First-principles data

According to DFT (r2SCAN), Mn4FeIr3H (P4/mmm) has a unit cell volume (9 atoms) of 109.0 Å³ and a volume per atom of 12.11 Å³. According to revPBE+D3(BJ), rhombohedral Sb (R-3m) has a unit cell volume (hexagonal axes) of 173.3 Å³ and a number of atoms in the cell of 6. According to DFT (r2SCAN), Sr3Zn6Ga2Ge4 (I4/mmm) has a volume of the unit cell (30 atoms) of 604.5 Å³. At the RPBE level, TiCo2Al (P4/mmm) shows a conventional cell volume (4 atoms) of 51.04 Å³. According to r²SCAN+rVV10, PbMgF6 (R-3) has a conventional cell volume (hexagonal axes, 24 atoms) of 314.4 Å³ and a volume per atom of 13.10 Å³. At the DFT (r2SCAN) level, SrPd3Ag2 (P6/mmm) shows a unit-cell volume of 118.0 Å³, a number of atoms in the cell of 6 and a volume per atom of 19.67 Å³. According to DFT (LDA), D022 TaAl3 has a unit cell volume (8 atoms) of 121.1 Å³ and a volume per atom of 15.14 Å³. At the DFT (r2SCAN) level, PbTe2 (P3m1) shows a conventional cell volume of 312.1 Å³ and a number of atoms in the cell of 9. According to CHGNet 0.3.0 (machine-learned potential), Sr2La2ZnW2O12 (R-3) has a volume of the unit cell (hexagonal axes, 57 atoms) of 768.8 Å³ and a volume per atom of 13.49 Å³. According to optB88-vdW, Hf2Ti2BiSb (I4mm) has a volume of the unit cell of 255.9 Å³ and a number of atoms in the cell of 12. At the PET-OMat-S (machine-learned potential) level, BaCaFeN2 (C2/m) (remark: not the ground state) shows a cell volume (20 atoms) of 394.9 Å³. At the GAM level, AgInGeSe4 (I-4) shows a unit-cell volume of 415.8 Å³ and a number of formula units Z of 2. At the B3LYP level, Al27P26N (F-43m) shows a volume of the conventional unit cell (216 atoms) of 4428 Å³. At the r²SCANh level, SrSiP2 (P212121) shows a conventional cell volume of 368.2 Å³ and a number of formula units Z of 4. At the DFT (r2SCAN) level, Sr2Pa3Hf5N10 (C2/m) shows a conventional cell volume of 540.8 Å³, a number of atoms in the cell of 40 and a volume per atom of 13.52 Å³. At the vdW-DF-cx level, AgGeBr3 (R3c) shows a conventional cell volume (hexagonal axes, Z = 6) of 816.6 Å³. At the DFT-PBEsol level, PbAl2ZrO6 (P4/mmm) shows a unit cell volume (Z = 1) of 101.5 Å³. According to DFT (r2SCAN), In2BNP2 (Cm) has a volume of the unit cell (12 atoms) of 205.2 Å³. At the DFT (r2SCAN) level, AlInPSb (Cm) shows a unit cell volume of 432.7 Å³ and a number of formula units Z of 4. According to DFT-PBEsol, NiAs-type ScTe (P63/mmc) has a conventional cell volume (4 atoms) of 97.71 Å³. At the SevenNet-0 (machine-learned potential) level, Cu4CoAl5 (P4/mmm) (remark: doubtful: it relaxed to a cell whose proportions differ from the given one's by over 8%) shows a cell volume V (10 atoms) of 131.0 Å³. According to N12, Ga3N2P (I-4m2) has a cell volume V of 165.0 Å³ and a number of atoms in the cell of 12. At the DFT (r2SCAN) level, Li6Ir2Sn (P6/mmm) shows a cell volume of 129.2 Å³ and a number of formula units Z of 1. According to PET-OMAD-S (machine-learned potential), RbY2CsS4 (P-6m2) has a cell volume V of 216.6 Å³ and a number of formula units Z of 1. At the r²SCAN+rVV10 level, Ba8RhAu2 (C2/m) shows a unit cell volume of 1106 Å³, a number of formula units Z of 2 and a volume per atom of 50.28 Å³. According to DFT-PBEsol, B2 VMn has a unit-cell volume of 22.83 Å³, a number of formula units Z of 1 and a volume per atom of 11.41 Å³. At the PET-OMAD-S (machine-learned potential) level, CsKNaYCl6 (F-43m) shows a volume of the unit cell (Z = 4) of 1191 Å³. At the optB86b-vdW level, thenardite-type Ag2SO4 shows a cell volume V of 771.1 Å³ and a number of atoms in the cell of 56. According to PBEsol+U, ZnSnO3 (R-3c) has a volume of the conventional unit cell (hexagonal axes, Z = 6) of 336.2 Å³ and a volume per atom of 11.21 Å³. At the DFT (r2SCAN) level, Co3RhSn3Ge3Te6 (R-3) shows a volume of the conventional unit cell (hexagonal axes) of 2192 Å³ and a number of atoms in the cell of 96. At the DFT (r2SCAN) level, Sc2CuAl (Amm2) shows a unit cell volume (8 atoms) of 151.9 Å³ and a volume per atom of 18.98 Å³. At the DFT (r2SCAN) level, Cd2GeSiO6 (R3) shows a cell volume (hexagonal axes) of 324.8 Å³ and a number of atoms in the cell of 30.